InAl3S6 (P31) by HSE => calculated band gap 3.24 eV
Sc10ZrO2N10 (C2/m) by HSE => calculated band gap 1.34 eV
CsKPdS₂ (Imm2) by HSE => calculated band gap 2.16 eV
NaCl-type BaO by r2SCANh => calculated band gap 3.11 eV [measured: band gap 3.8 eV (cubic, 300 K)]
Sc₆Pt₅Ga (Cmmm) by r²SCAN => calculated band gap 0.00 eV
Fe₂In (P3̄m1) by HSE => calculated band gap 0.00 eV
SiCl₃ (R3̄), +0.75% [11̄00]/[112̄0] shear strain by HSE06+D3 => calculated band gap 6.40 eV
IrRh₂CoAl₄(112̄0) surface (R3̄m), 10.4 Å thick film by HSE => calculated band gap 0.00 eV
NaIrTl₂H₆ (P3̄m1) by HSE => calculated band gap 2.78 eV
C10H10Cl2N2Si (P-1) by HSE => calculated band gap 3.57 eV
NiAgCu2 (R-3m), (11-20) surface, 3.9 Å film by r²SCAN => calculated band gap 0.00 eV
alpha'-Sr₂SiO₄ by HSE => calculated band gap 6.24 eV
SrY₂PdO₅ (P4/mbm) by HSE => calculated band gap 4.03 eV
C₆H₆O₄ (P2₁) by HSE06+D3 => calculated band gap 4.83 eV
MoCuAl₄(101) surface (P4/mmm), 16.9 Å thick film by GGA-PBEsol => calculated band gap 0.00 eV
Ag₃Ni₂RhO₆ (C2/m) by r2SCAN+U => calculated band gap 0.00 eV
Au₂AgIn₂(010) surface (Pmmn), 9.3 Å thick film by HSE => calculated band gap 0.00 eV
DyCuPb (P63mc) by GGA-PBEsol (remark: 4f levels left out) => calculated band gap 0.00 eV
Y₂C₃N₆ (C2/m), uniaxially strained by -1% along [010] by GGA-PBEsol => calculated band gap 2.31 eV
C₇H₆N₄Se (P1̄) by DD-r2SCANH => calculated band gap 3.88 eV
Si2GeC (Cm) by AM05 => calculated band gap 0.74 eV
CsAcMo₂O₈ (P3̄m1) by HSE => calculated band gap 5.81 eV
CeRu₄B₄ (I4₁/acd) by r²SCAN => calculated band gap 0.00 eV
Na4GaCl5 (C2/m), -2% biaxial strain in the (001) plane by GGA-PBEsol => calculated band gap 3.54 eV